Computed values

| formula | space group | case | theory | remark | result |
|---|---|---|---|---|---|
| BaSr<sub>2</sub>Pb<sub>3</sub>Se<sub>4</sub>S<sub>2</sub> | #5 | - | r²SCAN0 | - | volume 30.0 Å³ per atom |
| La<sub>4</sub>MgMo<sub>2</sub>O<sub>12</sub> | #2 | - | PBEsol+DMFT at 600 K | - | magnetic ions' share of the states at the poorer edge of the gap by DMFT, taken as 0 if there is no gap or a wide band sets it 68 % |
| CaRh<sub>2</sub>Zn<sub>2</sub>B | #123 | - | OFR2 | - | formation energy -0.49 eV per atom |
| GeSiO4 | I-4 | - | HSE | - | computed band gap 6.79 eV |
| In<sub>2</sub>GaAl<sub>2</sub>O<sub>6</sub>N | #186 | - | r²SCAN | - | shear modulus 97 GPa; Young's modulus 251 GPa |
| film of CrB-type TaB(010) on B3 BeTe(110) | - | - | r²SCAN+rVV10 | - | shortest distance across 2.09 Å; interface dipole 0.0598 eV |
| 2H-WSe<sub>2</sub> | - | point defect Sb<sub>W</sub> | r²SCAN+rVV10 with HSE06 band edges | - | transition level above valence band (0/-1) 0.52 eV; transition level below conduction band (0/-1) 0.98 eV; transition level above valence band (-1/-2) 1.38 eV; transition level below conduction band (-1/-2) 0.12 eV |
| MnWO4 | P2/c | - | rVV10 | in its own antiferromagnetic order | net magnetic moment 0.00 μB per atom |
| β-NaFeO2-type MgSiN<sub>2</sub> | - | ε_[100] = +2.4%, uniaxial | DFT-LDA | - | mean electronic relative permittivity 4.343; long-wavelength refractive index (mean over directions) 2.084 |
| CH<sub>7</sub>N<sub>5</sub>O<sub>3</sub> | #2 | - | r²SCAN+rVV10 shifted to the HSE06 gap | - | onset of direct absorption at 1 per μm 5.39 eV; computed onset above band gap 0.18 eV; onset of direct absorption at 10 per μm 5.49 eV; direct absorption at 589 nm 0.00 per μm; efficiency of an ideal solar cell 0.5 μm thick by direct absorption 0.0 % |
| Zn<sub>2</sub>SnGeP<sub>4</sub> | #82 | sheared by +2.4% between the [100] and [001] axes | r²SCAN | - | computed smallest direct gap 1.440 eV |
| La<sub>3</sub>Co<sub>2</sub>In<sub>3</sub> | #12 | - | r²SCAN | - | plasma frequency 2.61 eV; rms Fermi velocity 3.52 ×10⁵ m/s; resistivity times mean free path 26.6 ×10⁻¹⁶ Ω m²; lowest plasma frequency 2.00 eV; highest plasma frequency 3.05 eV; resistivity times mean free path along best axis 20.1 ×10⁻¹⁶ Ω m² |